Computed values

We ran PBEsol on the (100) CeCu2Si2 surface in I4/mmm (d_slab = 6.0 Å) and found that its vacuum work function is 4.03 eV.
When the (110) surface of HfCu2 in I4/mmm (6.9 Å film) is calculated with PBEsol, the vacuum work function is 4.25 eV.